Calculated properties

Task: estimate the DFT (r2SCAN) result for Fe$_6$InSb (P4/mmm, No. 123).
Answer: volume of the unit cell (Z = 1) 112.3 Å³